- CdGa4As4S (space group R3m): HSE06 with spin-orbit coupling where it matters, at 300 K HSE06 hole DOS mass 0.43 m_0